compound & space group & system & theory & remark & result \\
\hline
SnAg$_2$SbS$_4$ & Pmn2$_1$ & - & r2SCAN+rVV10 & - & volumetric mass density 5.82 g/cm³ \\
RhSi3P3 & P1 & - & r2SCAN & - & bulk modulus divided by modulus of rigidity 1.39; speed of sound (longitudinal) 8.04 km s⁻¹; v$_{t}$ 4.87 km s⁻¹; Debye velocity 5.38 km s⁻¹; Θ$_{D}$ 628 K; minimum lattice contribution to the thermal conductivity 1.5 W/mK \\
Li$_{2}$PuBr$_{6}$ & P$\bar{3}$1m & - & r2SCAN+rVV10 & - & E$_{hull}$ 0.0 meV per atom; crystal binding energy relative to isolated atoms 3.42 eV per atom; volumetric mass density 4.85 g/cm³; formation energy with SOC -1.671 eV per atom \\
Dy2O3 & P-3m1 & interstitial F & r2SCAN, against HSE06's band edges & 4f levels left out & donor ionisation energy (E$_{C}$ − E$_{D}$) 4.44 eV; acceptor charge transition level referenced to the VBM 1.31 eV; energy separation between the deepest defect level and the nearest band edge 1.31 eV \\